Simulation summary

Calculations on hexagonal FeCo6Ge (P-6m2, No. 187) with r2SCAN yield a calculated VBM–CBM gap of 0.00 eV.
Calculations on CoCu2Al3 (P3m1) with PBEsol+DMFT yield a calculated VBM–CBM gap of 0.00 eV.
Calculations on tetragonal AgZnAsS4 (I-4, No. 82) with AM05 yield a calculated VBM–CBM gap of 1.43 eV.
With r2SCAN, we obtain for NaTlInNbTe4 (I222) a calculated VBM–CBM gap of 1.18 eV.
Calculations on orthorhombic MoGaB4 (Immm, No. 71) with r2SCAN yield a calculated VBM–CBM gap of 0.00 eV.
Calculations on monoclinic C6H6F8O6 (C2/c, No. 15) (P = 1 GPa) with DD-r²SCANH yield a calculated VBM–CBM gap of 9.63 eV.
With HSE06, we obtain for rhombohedral Li4Tm3YS8 (R-3m, No. 166) (remark: 4f levels left out) a calculated VBM–CBM gap of 2.94 eV.
With HSE06, we obtain for tetragonal Ba2FeInO6 (P4/mmm, No. 123) a calculated VBM–CBM gap of 0.00 eV.
Calculations on orthorhombic ScHfNi2Al4 (Amm2, No. 38) with r2SCAN yield a calculated VBM–CBM gap of 0.00 eV.
Calculations on cubic CdS (F-43m, No. 216) (+2.4% [111] uniaxial strain) with DD-r²SCANH yield a calculated VBM–CBM gap of 2.53 eV. As measured, unstrained CdS (sphalerite, F-43m) has a band gap of 2.42 eV (298 K).
With HSE06, we obtain for triclinic CuGa3Se5 (P1, No. 1) a calculated VBM–CBM gap of 1.87 eV. As measured, CuGa3Se5 (phase not stated) has a band gap of 1.83 eV (298 K).
With DD-RSH-CAM, we obtain for hexagonal BI3 (P63/m, No. 176) (P = 4 GPa) a calculated VBM–CBM gap of 3.70 eV.
Calculations on monoclinic TlSr2RuO6 (C2/m, No. 12) with r2SCAN yield a calculated VBM–CBM gap of 0.73 eV.
With GW (G0W0@HSE06), we obtain for BaZn2Sb2 (Pnma) a calculated VBM–CBM gap of 0.41 eV.
Calculations on rhombohedral Sc4Pd2Al(0001) surface (R-3m, No. 166) (7.3-Å-thick slab) with r²SCAN+rVV10 yield a calculated VBM–CBM gap of 0.00 eV.
Calculations on triclinic Lu4Zr3O12 (P1, No. 1) with HSE06 yield a calculated VBM–CBM gap of 5.95 eV.
Calculations on the (11-20) surface of BaLaAu4 (P6/mmm) (4.8 Å film) with HSE06 yield a calculated VBM–CBM gap of 0.00 eV.
Calculations on orthorhombic Ti3AlN (Cmcm, No. 63) with HSE06 yield a calculated VBM–CBM gap of 0.00 eV.
With G0W0 with spin-orbit coupling, we obtain for CdGa6Te10 (C2) a calculated VBM–CBM gap of 1.52 eV.
Calculations on orthorhombic CsLuMnO3 (Cmcm, No. 63) with HSE06 yield a calculated VBM–CBM gap of 2.96 eV.
With LDA, we obtain for Ba2HfZrO6 (Fm-3m) (at 20 GPa) a calculated VBM–CBM gap of 3.42 eV.
Calculations on Ba4PtSeBr2 (P2/m) with HSE06 yield a calculated VBM–CBM gap of 0.00 eV.
Calculations on Ti3Mo2Si2C7 (R3m) (-0.75% biaxial strain in the (0001) plane) with HSE06 yield a calculated VBM–CBM gap of 0.00 eV.
With HSE06, we obtain for trigonal CaMg2P2 (P-3m1, No. 164) a calculated VBM–CBM gap of 2.09 eV.